Task: estimate the DFT-r2SCAN result for Ti₆BAs₂ (space group P6̄2m, hexagonal).
Answer: total magnetic moment per formula unit 0.00 μB

Q: What does r2SCAN+U give for Sr2YFe3O8 (space group P4/mmm)?
A: The total magnetic moment per formula unit is 0.00 μB.

Task: estimate the r2SCAN+SOC result for hexagonal CoMnGe.
Answer: total magnetic moment per formula unit 4.32 μB

Task: estimate the r2SCAN+rVV10 result for SnZn₂GeN₄ (space group Pna2₁, orthorhombic).
Answer: total magnetic moment per formula unit 0.00 μB